- hexagonal Ir2 Li1 Os4 Re1 [P-6m2]: DFT-r2SCAN formation energy -0.04 eV per atom
- tetragonal Al3 Ge1 Re2 [P4mm]: DFT-PBE formation energy -0.23 eV per atom
- tetragonal Cu5 Ga4 Li5 Zn6 [I-4]: DFT-r2SCAN formation energy -0.21 eV per atom
- SrCu4P2 [R-3m]: DFT-r2SCAN formation energy -0.47 eV per atom